Simulation summary

With r²SCAN+rVV10, we obtain for a Pm-3m LaZn (110)/R-3m Cs2O (0001) junction (remark: this method failed a lab check: work of separation) an ideal work of separation of 0.318 J/m^2. Calculations on Ti10Si3As3 [P-62m] with DFT (r2SCAN) yield a shear modulus of elasticity of 73.7 GPa, a tensile modulus of 188 GPa, a Poisson ratio of 0.28, a calculated density of 5.26 g/cm3, a bulk modulus of elasticity of 142 GPa and a Ranganathan–Ostoja-Starzewski anisotropy index of 0.40. With hybrid DFT (HSE06), we obtain for MgMn2SnO6 [R3] a largest unsigned sphere-projected magnetic moment among manganese sites of 4.09 μ_B. Calculations on Fe4Co2Pt5Ni5 [Amm2] with DFT (r2SCAN) yield a unit-cell edge length a of 3.741 Å, a lattice parameter b of 7.503 Å and a unit-cell edge length c of 14.38 Å. With r²SCAN+U, we obtain for TlW(PO4)2 [P-1] a magnetic moment at the W site of 0.46 μ_B. With HSE06 + SOC, we obtain for hole-type charge carriers in Ag2InGaTe2Se2 [C2] a S (600 K, doping 1e+18 cm⁻³) of 580 μV K⁻¹, a S (600 K, doping 1e+19 cm⁻³) of 384 μV K⁻¹, a S (600 K, doping 1e+20 cm⁻³) of 205 μV K⁻¹ and a S (600 K, doping 1e+21 cm⁻³) of 77 μV K⁻¹. Calculations on ScNiZn11 [C2/m] with DFT (r2SCAN) yield a calculated E_g of 0.00 eV. With r²SCAN+SOC, we obtain for IrCo [Pm-3m] (fixed IrAl cell) an average DOS within approximately ±0.2 eV of the Fermi level of 0.668 states/eV per atom, a highest spin moment of any atom of 2.286 μ_B and a maximum magnitude of the site-projected orbital moment of 0.166 μ_B.